{"compound": "HfLa2O5", "space_group": "C2/c", "method": "r2SCAN meta-GGA", "magnitude of CQ(Hf) [MHz]": 2239, "highest-frequency Hf NQR line [MHz]": 465}
{"compound": "Co2LaBP", "space_group": "I4mm", "method": "r2SCAN meta-GGA", "magnitude of CQ(Co) [MHz]": 29.7, "highest-frequency Co NQR line [MHz]": 6.12, "main component Vzz of the EFG tensor at B [×10²¹ V/m²]": 1.37, "EFG asymmetry parameter η at the B site": 0.00, "magnitude of CQ(B) [MHz]": 1.34, "highest-frequency B NQR line [MHz]": 0.670}
{"compound": "NaInZrBr6", "space_group": "P-31c", "method": "r2SCAN+rVV10", "magnitude of CQ(In) [MHz]": 7.59, "highest-frequency In NQR line [MHz]": 1.26, "main component Vzz of the EFG tensor at Zr [×10²¹ V/m²]": -0.34, "EFG asymmetry parameter η at the Zr site": 0.00, "magnitude of CQ(Zr) [MHz]": 1.43, "highest-frequency Zr NQR line [MHz]": 0.430}
{"compound": "TiCaF5", "space_group": "C2/c", "method": "r2SCAN+U", "magnitude of CQ(Ti) [MHz]": 21.0, "highest-frequency Ti NQR line [MHz]": 4.17}
{"compound": "AlPt7Ca2Si3", "space_group": "I-4m2", "method": "r2SCAN meta-GGA", "magnitude of CQ(Al) [MHz]": 0.550, "highest-frequency Al NQR line [MHz]": 0.165}
{"compound": "Zn2Pt6La3", "space_group": "Im-3m", "method": "r2SCAN meta-GGA", "magnitude of CQ(Zn) [MHz]": 32.6, "highest-frequency Zn NQR line [MHz]": 9.79}
{"compound": "ZrIn2F6", "space_group": "P-3m1", "method": "r2SCAN+rVV10", "magnitude of CQ(Zr) [MHz]": 6.05, "highest-frequency Zr NQR line [MHz]": 1.81, "main component Vzz of the EFG tensor at F [×10²¹ V/m²]": 5.89, "EFG asymmetry parameter η at the F site": 0.00}
{"compound": "InCuNb2", "space_group": "P4/mmm", "method": "r2SCAN meta-GGA", "magnitude of CQ(Cu) [MHz]": 21.4, "highest-frequency Cu NQR line [MHz]": 10.7, "main component Vzz of the EFG tensor at In [×10²¹ V/m²]": -13.3, "EFG asymmetry parameter η at the In site": 0.00, "magnitude of CQ(In) [MHz]": 249, "highest-frequency In NQR line [MHz]": 41.4}
{"compound": "NbTaZr", "space_group": "I4mm", "method": "r2SCAN meta-GGA", "magnitude of CQ(Ta) [MHz]": 1094, "highest-frequency Ta NQR line [MHz]": 234, "main component Vzz of the EFG tensor at Nb [×10²¹ V/m²]": 5.69, "EFG asymmetry parameter η at the Nb site": 0.00, "magnitude of CQ(Nb) [MHz]": 44.0, "highest-frequency Nb NQR line [MHz]": 7.34}
{"compound": "Ag2PdTi", "space_group": "P4mm", "method": "r2SCAN meta-GGA", "magnitude of CQ(Pd) [MHz]": 11.0, "highest-frequency Pd NQR line [MHz]": 3.31}
{"compound": "IrCaGe", "space_group": "Pnma", "method": "r2SCAN meta-GGA", "magnitude of CQ(Ge) [MHz]": 25.3, "highest-frequency Ge NQR line [MHz]": 4.16}
{"compound": "MnFeF5·2H2O", "space_group": "Imma", "method": "r2SCAN+U", "magnitude of CQ(H) [MHz]": 0.262, "highest-frequency H NQR line [MHz]": 0.206}
{"compound": "AlIn5Sr", "space_group": "P4/mmm", "method": "r2SCAN meta-GGA", "magnitude of CQ(Al) [MHz]": 0.495, "highest-frequency Al NQR line [MHz]": 0.148}
{"compound": "CuC10N2H6I4Br2", "space_group": "P-1", "method": "r2SCAN+rVV10", "magnitude of CQ(N) [MHz]": 2.45, "highest-frequency N NQR line [MHz]": 1.98, "main component Vzz of the EFG tensor at Br [×10²¹ V/m²]": 26.6, "EFG asymmetry parameter η at the Br site": 0.53, "magnitude of CQ(Br) [MHz]": 199, "highest-frequency Br NQR line [MHz]": 104}
{"compound": "BaIn2Te4", "space_group": "I4/m", "method": "r2SCAN+rVV10", "magnitude of CQ(In) [MHz]": 3.46, "highest-frequency In NQR line [MHz]": 0.577, "main component Vzz of the EFG tensor at Te [×10²¹ V/m²]": -35.2, "EFG asymmetry parameter η at the Te site": 0.00}
{"compound": "BiSO5H", "space_group": "P2_1/c", "method": "r2SCAN meta-GGA", "magnitude of CQ(H) [MHz]": 0.263, "highest-frequency H NQR line [MHz]": 0.200, "main component Vzz of the EFG tensor at S [×10²¹ V/m²]": 2.09, "EFG asymmetry parameter η at the S site": 0.26, "magnitude of CQ(S) [MHz]": 3.51, "highest-frequency S NQR line [MHz]": 1.77}
{"compound": "CdCaKBr5", "space_group": "C2/c", "method": "r2SCAN+rVV10", "magnitude of CQ(Ca) [MHz]": 2.10, "highest-frequency Ca NQR line [MHz]": 0.447, "main component Vzz of the EFG tensor at Cd [×10²¹ V/m²]": -3.60, "EFG asymmetry parameter η at the Cd site": 0.73}
{"compound": "C10H8Cl3N3OS", "space_group": "P-1", "method": "r2SCAN+rVV10", "magnitude of CQ(S) [MHz]": 34.5, "highest-frequency S NQR line [MHz]": 17.5}
{"compound": "C12H16N4NiO4S", "space_group": "C2/c", "method": "r2SCAN+rVV10", "magnitude of CQ(S) [MHz]": 1.10, "highest-frequency S NQR line [MHz]": 0.588}
{"compound": "CsAsBrF3", "space_group": "P-1", "method": "r2SCAN meta-GGA", "magnitude of CQ(As) [MHz]": 179, "highest-frequency As NQR line [MHz]": 89.5, "main component Vzz of the EFG tensor at Br [×10²¹ V/m²]": -7.97, "EFG asymmetry parameter η at the Br site": 0.27, "magnitude of CQ(Br) [MHz]": 59.5, "highest-frequency Br NQR line [MHz]": 30.1}
{"compound": "LiZn2V3O8", "space_group": "C2/c", "method": "r2SCAN+U", "magnitude of CQ(Zn) [MHz]": 4.72, "highest-frequency Zn NQR line [MHz]": 1.31}
{"compound": "MnNaCl4", "space_group": "C2/c", "method": "r2SCAN+U+rVV10", "magnitude of CQ(Mn) [MHz]": 10.5, "highest-frequency Mn NQR line [MHz]": 2.85}
{"compound": "NiTi3Zr3Sb2", "space_group": "P-62m", "method": "r2SCAN meta-GGA", "magnitude of CQ(Ti) [MHz]": 6.88, "highest-frequency Ti NQR line [MHz]": 1.42, "main component Vzz of the EFG tensor at Ni [×10²¹ V/m²]": 2.21, "EFG asymmetry parameter η at the Ni site": 0.43, "magnitude of CQ(Ni) [MHz]": 8.66, "highest-frequency Ni NQR line [MHz]": 4.46}
{"compound": "Gd2RuOsP2O2", "space_group": "P-4m2", "method": "r2SCAN meta-GGA", "magnitude of CQ(Ru) [MHz]": 79.5, "highest-frequency Ru NQR line [MHz]": 23.9, "main component Vzz of the EFG tensor at P [×10²¹ V/m²]": -3.33, "EFG asymmetry parameter η at the P site": 0.05}
{"compound": "Nb2TaScC4", "space_group": "P2/m", "method": "r2SCAN meta-GGA", "magnitude of CQ(Ta) [MHz]": 451, "highest-frequency Ta NQR line [MHz]": 95.1}
{"compound": "Ba2OBrF", "space_group": "P3m1", "method": "r2SCAN+rVV10", "magnitude of CQ(Br) [MHz]": 24.5, "highest-frequency Br NQR line [MHz]": 12.3, "main component Vzz of the EFG tensor at F [×10²¹ V/m²]": -0.65, "EFG asymmetry parameter η at the F site": 0.00}
{"compound": "ZnNi3Zr2", "space_group": "P6_3/mmc", "method": "r2SCAN meta-GGA", "magnitude of CQ(Ni) [MHz]": 4.89, "highest-frequency Ni NQR line [MHz]": 2.78, "main component Vzz of the EFG tensor at Zn [×10²¹ V/m²]": -2.48, "EFG asymmetry parameter η at the Zn site": 0.00, "magnitude of CQ(Zn) [MHz]": 7.31, "highest-frequency Zn NQR line [MHz]": 2.19}
{"compound": "InZn2Ti5", "space_group": "I4/mmm", "method": "r2SCAN meta-GGA", "magnitude of CQ(In) [MHz]": 44.8, "highest-frequency In NQR line [MHz]": 7.47}
{"compound": "Al2Ge2O7", "space_group": "P2_1/c", "method": "r2SCAN meta-GGA", "magnitude of CQ(Ge) [MHz]": 38.8, "highest-frequency Ge NQR line [MHz]": 6.15}
{"compound": "riotintoite (Al(SO4)(OH)·3H2O)", "method": "r2SCAN+rVV10", "magnitude of CQ(S) [MHz]": 3.55, "highest-frequency S NQR line [MHz]": 1.98}
{"compound": "InScY3", "space_group": "Cmcm", "method": "r2SCAN meta-GGA", "magnitude of CQ(In) [MHz]": 47.1, "highest-frequency In NQR line [MHz]": 7.71}
{"compound": "InNi3La2Ge4", "space_group": "P-4m2", "method": "r2SCAN meta-GGA", "magnitude of CQ(In) [MHz]": 93.8, "highest-frequency In NQR line [MHz]": 15.6}